First-principles data

Formula & Symmetry & Theory & Result \\
\hline
AuBaP & P6$_3$/mmc, No. 194 & r2SCAN+rVV10 & unit-cell volume (Z = 2) 152.1 Å³ \\
In$_4$AgY$_5$ & P4/mmm, No. 123 & DFT-r2SCAN & unit-cell volume (10 atoms) 259.5 Å³ \\
Sn2TiMo2S10 & P-3m1 & rVV10 & unit-cell volume 310.6 Å³; number of formula units Z 1 \\
In$_3$PAs$_2$ & Imm2, No. 44 & TPSS & unit-cell volume (Z = 2) 339.1 Å³ \\
LuO(OH) & Pca21 & DFT-HSE06 & unit-cell volume (Z = 4) 162.9 Å³ \\
La2O2Te & I4/mmm & DFT-PBE & unit-cell volume 225.7 Å³; number of formula units Z 2; volume per atom 22.57 Å³ \\
MgSnN2 & R3m & DFT-r2SCAN & unit-cell volume (hexagonal axes) 168.7 Å³; number of atoms in the cell 12; volume per atom 14.06 Å³ \\
Sc$_2$LiTe$_4$ & R$\bar{3}$m, No. 166 & r2SCAN+rVV10 & unit-cell volume (hexagonal axes) 582.8 Å³; number of formula units Z 3 \\
Co$_2$BiF$_9$ & C2, No. 5 & r2SCAN+U & unit-cell volume (Z = 2) 329.0 Å³; volume per atom 13.71 Å³ \\
Al$_3$InSb$_4$ & I$\bar{4}$2m, No. 121 & DFT (LDA) & unit-cell volume 477.4 Å³; number of formula units Z 2; volume per atom 29.84 Å³ \\
Mg16TiAl12 & I-43m & DFT-r2SCAN & unit-cell volume (58 atoms) 1120 Å³ \\
PbMgSeTe & R3m & DFT-PBEsol & unit-cell volume (hexagonal axes, 12 atoms) 323.0 Å³ \\
NbCuSe$_2$ & P2$_1$/m, No. 11 & DFT-r2SCAN & unit-cell volume (8 atoms) 151.4 Å³ \\
AlGa$_4$In$_3$N$_8$ & Pm, No. 6 & DFT-r2SCAN & unit-cell volume 204.8 Å³; number of formula units Z 1 \\
cinnabar cadmium(II) telluride & - & DFT-r2SCAN & unit-cell volume (6 atoms) 188.8 Å³ \\
HfRh3 & Pm-3m & PBE0 & unit-cell volume (4 atoms) 59.52 Å³ \\